{"formula": "triclinic C4H15N5O5S", "sg": "P-1", "xc": "r2SCAN+rVV10", "S-site V_zz [×10²¹ V/m²]": 0.47, "EFG asymmetry parameter η at the S site": 0.27, "S NQCC (absolute value) [MHz]": 0.784, "highest-frequency S NQR line [MHz]": 0.397}
{"formula": "W (110)/In2O3 (110) (bixbyite type)", "xc": "r2SCAN+rVV10", "remark": "the interface didn't stay intact; this method failed a lab check: a work of adhesion's change between two substrates", "interfacial work of separation [J/m^2]": 2.49, "work of adhesion W_ad (at most 2γ_metal) [J/m^2]": 2.49, "θ_c [degrees]": 111}
{"formula": "orthorhombic Ba2Ru3O10H", "sg": "P212121", "xc": "r2SCAN", "5p-projected electron count per Ba site in the occupied bands": 5.9, "barium 5p band centre (filled states only, valence band top at zero) [eV]": -11.22, "4d-projected electron count per Ru site in the occupied bands": 5.6, "ruthenium 4d band centre (filled states only, valence band top at zero) [eV]": -4.30, "2p-projected electron count per O site in the occupied bands": 4.9, "oxygen 2p band centre (filled states only, valence band top at zero) [eV]": -3.38}
{"formula": "Rb3P6N11", "sg": "P4132", "xc": "r2SCAN", "vibrational Helmholtz free energy at 50 K [meV/atom]": 102, "vibrational Helmholtz free energy at 100 K [meV/atom]": 100, "vibrational Helmholtz free energy at 200 K [meV/atom]": 91, "vibrational Helmholtz free energy at 298 K [meV/atom]": 78, "vibrational Helmholtz free energy at 600 K [meV/atom]": 7, "vibrational Helmholtz free energy at 1000 K [meV/atom]": -137}
{"formula": "monoclinic ZnCu2Pd6", "sg": "C2/m", "xc": "r2SCAN", "unscreened free-carrier plasma energy ħω_p [eV]": 4.19, "minimum principal-axis bare plasma energy ħω_p,min [eV]": 3.75, "localized surface plasmon resonance quality factor −ε_1/ε_2 at 633 nm": 0.61, "solar absorptance of an opaque sample [%]": 31, "light transmittance τ_v of a 10 nm layer [%]": 24, "energy width ΔE of the hyperbolic window [eV]": 0.00}
{"formula": "amorphous Ge42Se29Te29", "xc": "r2SCAN+rVV10", "remark": "a learned potential made the glass; its conductivities tend to be high", "glass-limit thermal conductivity at 300 K from Cahill's formula [W/mK]": 0.29, "high-temperature minimum thermal conductivity (Cahill model) [W/mK]": 0.30, "longitudinal sound velocity [km s⁻¹]": 2.46, "shear wave speed [km s⁻¹]": 1.35}
{"formula": "GePH", "sg": "Cmc21", "xc": "r2SCAN+rVV10", "volume per atom [Å^3/atom]": 17.2}
{"formula": "Pbcn V2C(111) on C2/m HgCdO2(11-1)", "xc": "r2SCAN+rVV10", "shortest interatomic distance across the interface [Å]": 1.75, "interface dipole [eV]": -0.418}
{"formula": "tetragonal InZnNi6", "sg": "P4/mmm", "xc": "r2SCAN", "volume per atom [Å^3/atom]": 11.9}
{"formula": "orthorhombic CsNa3P4O12·4H2O", "sg": "Imm2", "xc": "r2SCAN", "isochoric specific heat capacity (298 K) [J/g·K]": 0.819}
{"formula": "Sc4Pt2PdNi", "sg": "R-3m", "xc": "LDA", "density of states within about 0.2 eV of the Fermi energy [states/eV per atom]": 0.683}
{"formula": "In2Al3P5", "sg": "C2", "case": "Sn substituting for In, 1 in 6", "xc": "MS0", "remark": "doubtful: it includes the strain energy of another functional's geometry", "substitution energy E_sub [eV]": 1.64}
{"formula": "monoclinic TlLaS2O6", "sg": "C2/c", "xc": "r2SCAN", "Tl-site V_zz [×10²¹ V/m²]": -5.11, "EFG asymmetry parameter η at the Tl site": 0.92, "La-site V_zz [×10²¹ V/m²]": -4.76, "EFG asymmetry parameter η at the La site": 0.30, "La NQCC (absolute value) [MHz]": 23.7, "highest-frequency La NQR line [MHz]": 5.04}
{"formula": "triclinic C10H9IO2S", "sg": "P-1", "xc": "r2SCAN+rVV10", "E_hull [meV/atom]": 242, "atomization energy per atom [eV atom⁻¹]": 4.82, "volumetric mass density [g cm⁻³]": 2.07, "energy of formation including the spin-orbit interaction [eV atom⁻¹]": -0.112}
{"formula": "BaYAgS3", "sg": "Cmcm", "xc": "PBEsol", "total (electronic + ionic) dielectric constant": 16.5}
{"formula": "RbFePdF6", "sg": "P312", "xc": "r2SCAN+U", "E_hull [meV/atom]": 37, "volumetric mass density [g cm⁻³]": 3.77}
{"formula": "Al2O3", "sg": "Pbcn", "case": "S on O's site, site 8d at 0.15 0.39 0.4", "xc": "r2SCAN with HSE06 band edges", "remark": "further charges may be stable", "unpaired electron number in the q = +4 state": 0.00, "unpaired electron number in the q = +2 state": 0.00, "unpaired electron number in the q = +1 state": 1, "unpaired electron number in the q = 0 state": 0.00}
{"formula": "orthorhombic gadolinium orthoferrite", "xc": "HSEsol", "isotropic shear modulus [GPa]": 93.4, "Young's modulus (isotropic average) [GPa]": 243, "ν (polycrystalline)": 0.302, "elastic constant C11 [GPa]": 314, "elastic constant C12 [GPa]": 152, "elastic constant C13 [GPa]": 156}
{"formula": "AlLaPt", "sg": "P4/nmm", "xc": "MACE-MPA-0 (machine-learned potential)", "elastic constant C44 [GPa]": 20.60, "ν_H": 0.384, "longitudinal wave speed c_L in a polycrystal [km s⁻¹]": 3.505, "transverse wave speed c_T in a polycrystalline solid [km s⁻¹]": 1.522, "elastic Debye temperature θ_D [K]": 182.1}
{"formula": "monoclinic TiCu2F8", "sg": "C2/m", "xc": "r2SCAN", "electron effective mass at 11° from the c axis [m0]": 6.0, "m_n* at 11° to the bc-plane normal [m0]": 36}
{"formula": "Hf2SeS3", "sg": "P-3m1", "xc": "r2SCAN+rVV10", "bulk modulus B_0 [GPa]": 37}
{"formula": "cubic NiMgSrH4", "sg": "P213", "xc": "r2SCAN", "average energy of the polar longitudinal-optic modes [meV]": 34}
{"formula": "GaPaMoO6", "sg": "P42nm", "xc": "r2SCAN", "nearest-neighbour Mo–O distance [Å]": 1.91, "nearest-neighbour Ga–O distance [Å]": 1.92, "nearest-neighbour Pa–O distance [Å]": 2.13}
{"formula": "orthorhombic yttrium borate (YBO3)", "sg": "Cmcm", "xc": "HSE06, with r2SCAN's spin-orbit correction", "computed bandgap of the photodiode absorber [eV]": 7.08}
{"formula": "hexagonal Zn3Ti4", "sg": "P6/mmm", "xc": "r2SCAN+D3(BJ)", "volume per atom [Å^3/atom]": 15.0}
{"formula": "Sr2InGaO5", "sg": "Cmc21", "xc": "r2SCAN", "powder SHG coefficient [pm/V]": 0.59, "d_max for E(2ω) ∥ E(ω) [pm/V]": 0.82, "nonlinear optical Miller delta δ_M [pm/V]": 0.026}
{"formula": "Ba2MgIn6", "sg": "P-3m1", "case": "(10-10) surface, ending in In over Ba", "xc": "r2SCAN", "displacement of surface indium atoms away from the middle of the slab [Å]": -0.09}
{"formula": "monoclinic Ti18Sc17N36", "sg": "C2/m", "xc": "r2SCAN", "photon-energy span of the optically clear window above the lowest-lying plasmon mode [eV]": 0.00, "metric chroma (C*)": 13, "lightness in CIE L*a*b* colour space": 49, "a*": -9, "color coordinate b*": -9, "minimum plasma energy over polarizations [eV]": 2.95}
{"formula": "Cd3ZnTe4", "sg": "I-42m", "case": "(110) surface, ending in CdZnTe2 over Te, from the bulk band edges", "xc": "r2SCAN+rVV10", "surface electron affinity (EA) [eV]": 4.21}
{"formula": "cubic GaFe4Ta", "sg": "F-43m", "xc": "r2SCAN+SOC", "orbital moment μ_L of Ta for spins parallel to the a axis [μB]": -0.051, "orbital moment μ_L of Fe for spins parallel to the a axis [μB]": 0.053}
{"formula": "orthorhombic Sn2AgBa", "sg": "Cmcm", "xc": "r2SCAN", "Ba-site V_zz [×10²¹ V/m²]": -2.87, "EFG asymmetry parameter η at the Ba site": 0.27, "Ba NQCC (absolute value) [MHz]": 16.4, "highest-frequency Ba NQR line [MHz]": 8.30, "Ag-site V_zz [×10²¹ V/m²]": -2.89, "EFG asymmetry parameter η at the Ag site": 0.31}
{"formula": "orthorhombic LaV2O9I", "sg": "Pbcm", "case": "Zr-for-La substitution (Zr_{La})", "xc": "r2SCAN with HSE06 band edges", "(+1/0) CTL above the VBM [eV]": 2.89, "(+1/0) CTL below the CBM [eV]": 1.06}